First-principles data

O6Pd2Te [P42/mnm] by r2SCAN => formation energy relative to the convex hull 8 meV/atom, crystal binding energy relative to isolated atoms 3.75 eV per atom, total density of states (TDOS) at EF 0.16 per eV per atom, bare Sommerfeld coefficient 3.33 mJ/(mol K²), crystal density 7.02 g/cm3, formation energy E_f calculated with spin–orbit coupling (SOC) -0.685 eV per atom
Ir2PtW [Ama2] by r2SCAN => formation energy relative to the convex hull 80 meV/atom, crystal binding energy relative to isolated atoms 7.24 eV per atom, total density of states (TDOS) at EF 0.62 per eV per atom, bare Sommerfeld coefficient 5.84 mJ/(mol K²), crystal density 21.54 g/cm3, formation energy E_f calculated with spin–orbit coupling (SOC) -0.256 eV per atom
AsBiSb2 [R3m] by r2SCAN+rVV10 => formation energy relative to the convex hull 76 meV/atom, crystal binding energy relative to isolated atoms 2.75 eV per atom, total density of states (TDOS) at EF 0.17 per eV per atom, bare Sommerfeld coefficient 1.56 mJ/(mol K²), crystal density 7.11 g/cm3, formation energy E_f calculated with spin–orbit coupling (SOC) 0.065 eV per atom
AsGeSc2 [R-3m] by r2SCAN => formation energy relative to the convex hull 127 meV/atom, crystal binding energy relative to isolated atoms 4.82 eV per atom, total density of states (TDOS) at EF 0.43 per eV per atom, bare Sommerfeld coefficient 4.00 mJ/(mol K²), crystal density 4.76 g/cm3
aluminium nitride (AlN) [R3m] by PET-OMAD-S (machine-learned potential) => entropy (298.15 K) 20.68 J/(mol K); vs observed: AlN (P63mc): standard entropy = 20.2 J/(mol K) (single crystal, 298 K)
GdInRh2 [P4/mmm] by r2SCAN => formation energy relative to the convex hull 0.0 meV/atom, crystal binding energy relative to isolated atoms 5.09 eV per atom, total density of states (TDOS) at EF 0.18 per eV per atom, bare Sommerfeld coefficient 1.68 mJ/(mol K²), crystal density 10.95 g/cm3
O5Sb5Tb9 [P4/n] by r2SCAN (remark: 4f levels left out) => formation energy relative to the convex hull 0.0 meV/atom, total density of states (TDOS) at EF 0.23 per eV per atom, bare Sommerfeld coefficient 10.3 mJ/(mol K²), crystal density 8.11 g/cm3, formation energy E_f calculated with spin–orbit coupling (SOC) -2.458 eV per atom
a-W0.78Ti0.22 by r2SCAN (remark: a learned potential made the glass; some cells are partly ordered) => total density of states (TDOS) at EF 0.77 per eV per atom, bare electronic specific heat coefficient 2.2 ×10⁻⁴ k_B/K per atom
SnTaV [I4mm] by r2SCAN => formation energy relative to the convex hull 94 meV/atom, crystal binding energy relative to isolated atoms 5.32 eV per atom, total density of states (TDOS) at EF 0.39 per eV per atom, bare Sommerfeld coefficient 2.76 mJ/(mol K²), crystal density 11.15 g/cm3, formation energy E_f calculated with spin–orbit coupling (SOC) -0.030 eV per atom
RbK3Au2As2 [Pm] by r2SCAN+rVV10 => heat capacity at 50 K and constant volume 109.6 J/(mol K), heat capacity at 100 K and constant volume 164.0 J/(mol K), heat capacity at 200 K and constant volume 188.8 J/(mol K), heat capacity at 298 K and constant volume 194.4 J/(mol K), heat capacity at 600 K and constant volume 198.4 J/(mol K), heat capacity at 1000 K and constant volume 199.2 J/(mol K)
RuWO5 [Amm2] by PBEsol+DMFT => electronic specific-heat coefficient γ 5.775 mJ/(mol K²)
Bi2Ni3 [Ibam] by r2SCAN => formation energy relative to the convex hull 110 meV/atom, crystal binding energy relative to isolated atoms 3.59 eV per atom, total density of states (TDOS) at EF 0.89 per eV per atom, bare Sommerfeld coefficient 10.45 mJ/(mol K²), crystal density 10.05 g/cm3, formation energy E_f calculated with spin–orbit coupling (SOC) 0.149 eV per atom
WC-type molybdenum monocarbide (MoC) by r2SCAN => heat capacity at 50 K and constant volume 1.4 J/(mol K), heat capacity at 100 K and constant volume 9.0 J/(mol K), heat capacity at 200 K and constant volume 24.8 J/(mol K), heat capacity at 298 K and constant volume 34.4 J/(mol K), heat capacity at 600 K and constant volume 45.0 J/(mol K), heat capacity at 1000 K and constant volume 48.0 J/(mol K); vs observed: MoC (phase not stated): heat capacity = 30.7 J/(mol K) (298 K)
Ce2Sc3Si4 [Pnma] by r2SCAN => formation energy relative to the convex hull 0.0 meV/atom, crystal binding energy relative to isolated atoms 5.13 eV per atom, total density of states (TDOS) at EF 0.94 per eV per atom, bare Sommerfeld coefficient 19.89 mJ/(mol K²), crystal density 4.55 g/cm3
N8Sc3Zr5 [R-3m] by r2SCAN => formation energy relative to the convex hull 7 meV/atom, crystal binding energy relative to isolated atoms 6.99 eV per atom, total density of states (TDOS) at EF 0.24 per eV per atom, bare Sommerfeld coefficient 9.0 mJ/(mol K²), crystal density 6.19 g/cm3
I2PTh2 [P-3m1] by r2SCAN+rVV10 => formation energy relative to the convex hull 0.0 meV/atom, crystal binding energy relative to isolated atoms 5.36 eV per atom, total density of states (TDOS) at EF 0.51 per eV per atom, bare Sommerfeld coefficient 6.05 mJ/(mol K²), crystal density 7.53 g/cm3, formation energy E_f calculated with spin–orbit coupling (SOC) -1.514 eV per atom
La7Rh3 [P63mc] by r2SCAN => heat capacity at 50 K and constant volume 170 J/(mol K), heat capacity at 100 K and constant volume 224 J/(mol K), heat capacity at 200 K and constant volume 243 J/(mol K), heat capacity at 298 K and constant volume 246 J/(mol K), heat capacity at 600 K and constant volume 249 J/(mol K), heat capacity at 1000 K and constant volume 249 J/(mol K)
Fe4SnP12 [Im-3] by r2SCAN => formation energy relative to the convex hull 124 meV/atom, crystal binding energy relative to isolated atoms 3.92 eV per atom, total density of states (TDOS) at EF 0.18 per eV per atom, bare Sommerfeld coefficient 7.1 mJ/(mol K²), crystal density 4.95 g/cm3, formation energy E_f calculated with spin–orbit coupling (SOC) -0.236 eV per atom
V8Zn [I4/mmm] by r2SCAN => formation energy relative to the convex hull 13 meV/atom, crystal binding energy relative to isolated atoms 4.32 eV per atom, total density of states (TDOS) at EF 1.04 per eV per atom, bare Sommerfeld coefficient 22.05 mJ/(mol K²), crystal density 6.47 g/cm3
LaYCu4 [Immm] by r2SCAN => formation energy relative to the convex hull 11 meV/atom, crystal binding energy relative to isolated atoms 4.15 eV per atom, total density of states (TDOS) at EF 0.53 per eV per atom, bare Sommerfeld coefficient 7.56 mJ/(mol K²), crystal density 6.88 g/cm3
holmium monosulfide (HoS) [Fm-3m] by r2SCAN => formation energy relative to the convex hull 0.0 meV/atom, total density of states (TDOS) at EF 0.42 per eV per atom, bare Sommerfeld coefficient 1.96 mJ/(mol K²), crystal density 7.99 g/cm3
Cu2F6Mg [Pnnm] by r2SCAN => S_vib at 50 K 13.5 J/(mol K), S_vib at 100 K 52.2 J/(mol K), S_vib at 200 K 137.7 J/(mol K), S_vib at 298 K 207.0 J/(mol K), S_vib at 600 K 349.2 J/(mol K), S_vib at 1000 K 460.8 J/(mol K)
IrRhSn4Sr2 [Amm2] by r2SCAN => formation energy relative to the convex hull 2 meV/atom, crystal binding energy relative to isolated atoms 4.29 eV per atom, total density of states (TDOS) at EF 0.42 per eV per atom, bare Sommerfeld coefficient 8.00 mJ/(mol K²), crystal density 8.03 g/cm3, formation energy E_f calculated with spin–orbit coupling (SOC) -0.638 eV per atom
AgGa2LiTe4 [I-4] by r2SCAN+rVV10 => heat capacity at 50 K and constant volume 85.6 J/(mol K), heat capacity at 100 K and constant volume 140.0 J/(mol K), heat capacity at 200 K and constant volume 178.4 J/(mol K), heat capacity at 298 K and constant volume 188.8 J/(mol K), heat capacity at 600 K and constant volume 196.8 J/(mol K), heat capacity at 1000 K and constant volume 198.4 J/(mol K)